Computed values

Crystal	Symmetry	Case	Theory	Remark	Result
LaCuGa2	Cmmm, #65	-	r2SCAN meta-GGA	-	nearest neighbours (Cu–Ga) 2.45 Å; nearest neighbours (La–Cu) 3.26 Å
amorphous As19P15Sb10Te56	-	-	r2SCAN meta-GGA	a learned potential made the glass	static dielectric constant 28.877
Sr2TiO(PO4)2	Cc, #9	vacancy on the O sublattice, 4a (0.0, 0.21, 0.0)	DD-RSH-CAM	further charges may be stable	transition level above valence band (+2/+1) 4.15 eV; transition level below conduction band (+2/+1) 2.40 eV
Ag3CuRh2O6	C2/m, #12	-	r2SCAN meta-GGA	-	elastic constant (C46) -2.0 GPa
AuAlSe2	Ibam, #72	Se-site As, at the allowed chemical potentials that minimize its formation energy	r²SCAN+rVV10 with HSE06 band edges	-	formation energy with Fermi level in mid gap 0.88 eV
Ag2MgGeTe4	I-42m, #121	-	r²SCAN+rVV10	-	highest phonon frequency 260 cm-1; highest longitudinal phonon frequency at gamma 260 cm-1; mean phonon frequency 121 cm-1; Debye temperature of the mean phonon frequency 232 K; widest phonon gap 52 cm-1; zero point energy 22.5 meV/atom
Sr2Ru2NiIrAs4	C222, #21	-1.2% biaxial strain parallel to (010)	r2SCAN meta-GGA	-	lowest optical phonon at the zone centre (negative if imaginary) 39.04 cm⁻¹
Sr2LaRh4Sb3	P-4m2, #115	-	r2SCAN meta-GGA	-	quadrupole coupling size (La) 121 MHz; highest NQR line (La) 26.0 MHz
Pb2Cu2Cl7	C2/m, #12	-	r²SCAN+rVV10	-	effective density of valence states at 300 K 1.9e+20 per cm³; distance to the next valence band of its spin 0.00 eV; distance to the valence top of the other spin 0.21 eV
CaAgBi	Pnma, #62	-	r²SCAN+rVV10	-	colour CIELAB (L*) 76; colour CIELAB (a*) -1; colour CIELAB (b*) -4; colour CIELAB (C*) 4
Sr2MgO2Cl2	I4/mmm	-	r²SCAN shifted to the HSE06 gap	-	onset of direct absorption at 1 per μm 6.11 eV; calculated onset above band gap 0.80 eV; onset of direct absorption at 10 per μm 7.21 eV; direct absorption at 589 nm 0.00 per μm; efficiency of an ideal solar cell 0.5 μm thick by direct absorption 0.0 %
CoNi3	P6_3/mmc, #194	-	r2SCAN meta-GGA	-	calculated band gap 0.00 eV